{"compound": "orthorhombic Au3 Cd2 K1", "space_group": "Cmcm", "system": "(100) surface plane", "method": "r2SCAN", "surface energy [J/m²]": 0.59}
{"compound": "rhombohedral Hf1 Mg1 O12 S3", "space_group": "R3c", "system": "(10-10) surface plane", "method": "r2SCAN", "surface energy [J/m²]": 0.88}